When Ca3OsN3 in Cmcm is calculated with r²SCAN, the volume of the conventional unit cell (Z = 4) is 437.4 Å³.
We ran LDA on Mg3Te2Se in Immm and found that its conventional cell volume is 277.7 Å³ and its number of atoms in the cell is 12.
When MoNbAlC in P-6m2 is calculated with LDA, the cell volume is 108.4 Å³ and the number of formula units Z is 2.
We ran PBEsol on Zr4AlGe in I422 and found that its unit cell volume is 238.0 Å³ and its number of formula units Z is 2.
We ran CHGNet 0.3.0+D3(BJ) (machine-learned potential) on W2Mo2S2Te5Se in Cm and found that its unit cell volume is 530.6 Å³ and its number of atoms in the cell is 24.
We ran PBEsol on BaRh2 in Fd-3m and found that its volume of the unit cell is 467.5 Å³, its number of formula units Z is 8 and its volume per atom is 19.48 Å³.
We ran r²SCAN+rVV10 on CaTh2Bi3 in Immm and found that its unit cell volume is 405.2 Å³, its number of atoms in the cell is 12 and its volume per atom is 33.77 Å³.
We ran optB88-vdW on Rh2PtNiAl4 in R-3m and found that its cell volume (hexagonal axes) is 328.9 Å³, its number of formula units Z is 3 and its volume per atom is 13.70 Å³.
When RuCoCu2Al6 in P3m1 is calculated with PBEsol, the unit cell volume is 144.3 Å³ and the number of atoms in the cell is 10.
When CdRhPtBi in F-43m is calculated with MACE-MPA-0 (machine-learned potential), the volume of the conventional unit cell (Z = 4) is 308.6 Å³.
When monoclinic MoO2 is calculated with BEEF-vdW, the volume of the unit cell (12 atoms) is 135.4 Å³ and the volume per atom is 11.28 Å³.
When NbW2CrN2 in P4mm is calculated with r²SCAN, the conventional cell volume (Z = 1) is 72.23 Å³ and the volume per atom is 12.04 Å³.